{"formula": "Li2CuO2 (dilithium cuprate)", "sg": "Immm", "case": "u: 10.2, double counting: following, bands: pbesol, kelvin: 600", "xc": "PBEsol+DMFT at 600 K with U = 10.2 eV", "magnetic ions' share of the states at the poorer edge of the gap by DMFT, taken as 0 if there is no gap or a wide band sets it [%]": 39}
{"formula": "ScZr3Fe3RuSn4", "sg": "Pm", "case": "double counting: fixed, bands: r2scan, kelvin: 600", "xc": "r²SCAN+DMFT at 600 K with a fixed double counting", "magnetic ions' share of the states at the poorer edge of the gap by DMFT, taken as 0 if there is no gap or a wide band sets it [%]": 0.00}
{"formula": "molybdenum manganese carbide (MoMn2C)", "sg": "C2221", "case": "double counting: fixed, bands: r2scan, kelvin: 600", "xc": "r²SCAN+DMFT at 600 K with a fixed double counting", "magnetic ions' share of the states at the poorer edge of the gap by DMFT, taken as 0 if there is no gap or a wide band sets it [%]": 0.00}
{"formula": "manganese scandium oxide (MnScO3)", "sg": "P63cm", "xc": "r²SCAN+DMFT at 600 K", "magnetic ions' share of the states at the poorer edge of the gap by DMFT, taken as 0 if there is no gap or a wide band sets it [%]": 67}